[r²SCAN+rVV10] Rb2HgSnTe4 in I-42m, no. 121: Δa/a0 in percent at a ΔV/V0 of 1% = 0.38, % change in c per 1% change in cell volume = 0.25
[r²SCAN+U] LiNbO3-type FeScO3 in R3c: Δa/a0 in percent at a ΔV/V0 of 1% = 0.27, % change in c per 1% change in cell volume = 0.47
[r2SCAN] Co6AlGe in P4/mmm, no. 123: Δa/a0 in percent at a ΔV/V0 of 1% = 0.33, % change in c per 1% change in cell volume = 0.35
[r2SCAN] wurtzite BeO in P63mc: Δa/a0 in percent at a ΔV/V0 of 1% = 0.34, % change in c per 1% change in cell volume = 0.33
[r2SCAN] In2SnO5 in Cmcm, no. 63: Δa/a0 in percent at a ΔV/V0 of 1% = 0.36, percentage b-axis strain at 1% volumetric strain = 0.32, % change in c per 1% change in cell volume = 0.32
[r2SCAN] MgZnPdO4 in Imma, no. 74: Δa/a0 in percent at a ΔV/V0 of 1% = 0.40, percentage b-axis strain at 1% volumetric strain = 0.24, % change in c per 1% change in cell volume = 0.36
[r2SCAN] YCuSi in P6_3/mmc, no. 194: Δa/a0 in percent at a ΔV/V0 of 1% = 0.20, % change in c per 1% change in cell volume = 0.61
[r2SCAN] DyPt3B in P4mm: Δa/a0 in percent at a ΔV/V0 of 1% = 0.32, % change in c per 1% change in cell volume = 0.37
[r2SCAN] La2MgRuO6 in R-3, no. 148: Δa/a0 in percent at a ΔV/V0 of 1% = 0.30, % change in c per 1% change in cell volume = 0.40